{"formula": "MgZrSb", "sg": "P4/nmm, No. 129", "case": "121Sb Mössbauer effect", "xc": "DFT (r2SCAN)", "isomer shift at Sb nuclei (InSb standard) [mm/s]": 1.65, "antimony nuclear quadrupole coupling e²Qq [mm/s]": 3.57, "principal EFG component Vzz at the Sb site [×10²¹ V/m²]": -8.13, "quadrupole asymmetry parameter for antimony": 0.00}
{"formula": "W5Ge3", "sg": "I4/mcm, No. 140", "case": "under biaxial strain of -3% in the (001) plane", "xc": "SG4", "D(E) averaged from about 0.4 eV below to about 0.4 eV above EF [states/eV per atom]": 0.643}
{"formula": "C11H14N2O5", "sg": "P-1, No. 2", "xc": "r2SCAN+rVV10", "E_hull [meV/atom]": 293, "cohesive energy [eV per atom]": 4.70, "D_calc [g cm⁻³]": 1.45}
{"formula": "Tl2AsCl5", "sg": "I4mm, No. 107", "xc": "hybrid DFT (HSE06)", "computed direct gap Eg^dir [eV]": 4.10, "computed fundamental gap including spin–orbit effects [eV]": 3.75, "computed lowest direct bandgap including spin-orbit interaction [eV]": 3.75}
{"formula": "Ag5Si2Te7", "sg": "C2", "xc": "r2SCAN+rVV10", "resistivity–mean free path product along the worst axis [×10⁻¹⁶ Ω m²]": 101}
{"formula": "amorphous Zr55Cu30Al10Ni5", "xc": "DFT (r2SCAN)", "remark": "a learned potential made the glass; this method failed its lab check", "thermal conductivity at 300 K [W m⁻¹ K⁻¹]": 4.80, "300 K electronic heat conductivity λe [W m⁻¹ K⁻¹]": 4.21, "lattice component of the thermal conductivity at 300 K [W m⁻¹ K⁻¹]": 0.58}
{"formula": "Co3Ni2AgIn2", "sg": "R3m, No. 160", "xc": "DFT (r2SCAN)", "total magnetic moment per atom [Bohr magnetons per atom]": 0.78}
{"formula": "Y2Cu2Zn", "sg": "Immm", "case": "(011) surface", "xc": "r2SCAN+rVV10", "surface energy σ [J m⁻²]": 1.34}
{"formula": "Sn5Se4", "sg": "P21/c", "xc": "r2SCAN+rVV10", "bulk elastic modulus [GPa]": 28}
{"formula": "ScGaTiO5", "sg": "P2_1/c, No. 14", "xc": "r2SCAN+U", "formation energy per atom [eV per atom]": -3.11}
{"formula": "huntite-type YAB", "xc": "DFT (r2SCAN)", "bulk elastic modulus [GPa]": 205}
{"formula": "TiTa2Nb6", "sg": "C2/m, No. 12", "xc": "PET-MAD-S 1.6 (machine-learned potential)", "lowest optical-branch frequency at the BZ center (negative for an imaginary mode) [cm⁻¹]": 72.27}
{"formula": "FeCo6Ga5", "sg": "Cmmm, No. 65", "xc": "DFT (r2SCAN)", "mean atomic volume [A^3/atom]": 11.6}
{"formula": "(010)-oriented FePS surface", "sg": "P2_1/c, No. 14", "case": "terminated by PS over 2 Fe, from the bulk band edges", "xc": "hybrid DFT (HSE06)", "conduction band minimum below the vacuum level [eV]": 4.65}
{"formula": "film of tetragonal ZnP2 (001) on cubic BaS (100)", "xc": "r2SCAN+rVV10", "separation work [J m⁻²]": 0.476, "smallest cross-interface atomic separation [angstrom]": 2.39, "interface dipole (ID) [eV]": 1.36}
{"formula": "Ba2Rh3O8", "sg": "C2/m, No. 12", "xc": "DFT (r2SCAN)", "principal EFG component Vzz at the Ba site [×10²¹ V/m²]": -14.7, "quadrupole asymmetry parameter for barium": 0.65, "magnitude of the Ba quadrupole coupling constant [MHz]": 84.1, "highest-frequency Ba NQR line [MHz]": 44.9}